Computed values

Ta₃Mg (space group P4/mmm, tetragonal) / r2SCAN+SOC / volume of the unit cell 74.15 Å³ / number of formula units Z 1